First-principles data

MACE-MPA-0 (machine-learned potential) predicts that 4H-silicon carbide has a conventional cell volume of 84.64 Å³ and a number of atoms in the cell of 8.